LaSnAlTiO6 [F-43m] by DFT-PBEsol -> volume of the unit cell 450.8 Å³, number of formula units Z 4
magnetoplumbite-type CA6 by DFT-r2SCAN -> volume of the conventional unit cell 584.3 Å³, number of atoms in the cell 64, volume per atom 9.130 Å³
Ni3Fe5 [Cmmm] by PET-OMat-S (machine-learned potential) -> volume of the conventional unit cell 182.0 Å³, number of atoms in the cell 16, volume per atom 11.38 Å³
MgCd2ZnSe4 [Pm] by PET-MAD-S 1.6 (machine-learned potential) -> unit-cell volume 212.9 Å³, number of atoms in the cell 8
LuNi [Pnma] by DFT-HSE06 -> unit cell volume 149.2 Å³, number of formula units Z 4
Co4Cu5AgAl4 [P-1] by DFT-PBEsol -> unit-cell volume 167.8 Å³, number of formula units Z 1
CsH [Cmcm] by r2SCAN+rVV10 -> volume of the conventional unit cell 225.4 Å³, number of formula units Z 4
SrSc2S4 [Pnma] by DFT-r2SCAN -> volume of the unit cell (28 atoms) 607.9 Å³
Zr2Co2Ga [C2/m] by DFT-r2SCAN -> conventional cell volume (Z = 2) 156.8 Å³
silver aluminum diselenide (AgAlSe2) [Amm2] by MACE-MPA-0 (machine-learned potential) -> volume of the unit cell (32 atoms) 812.5 Å³
(NH4)2V3O8 [P4bm] by r2SCAN+U+rVV10 -> unit cell volume 428.0 Å³, number of formula units Z 2
NaScSi2O6 [C2/c] by DFT-r2SCAN -> unit cell volume (Z = 4) 456.0 Å³
ordered ZnS0.75Te0.25 [Amm2] by MACE-MPA-0 (machine-learned potential) -> unit cell volume (16 atoms) 359.1 Å³
Pt2CuZn [I4/mmm] by PET-OMAD-S (machine-learned potential) -> unit cell volume 108.5 Å³, number of formula units Z 2
NiAu [P4/nmm] by EAM (force field) (remark: doubtful: it relaxed to a cell whose proportions differ from the given one's by over 8%) -> cell volume V (4 atoms) 56.13 Å³
CaMgPd2Si2 [P-3m1] by DFT-r2SCAN -> unit-cell volume 109.3 Å³, number of formula units Z 1